1. AlZnCa (space group Imm2, #44), (100)-oriented surface, 4.5 Å thin film: r2SCAN mean distance to the nearest neighbour 2.735 Å, distance between the film's outermost nuclei 2.549 Å, shortest distance between two atoms 2.540 Å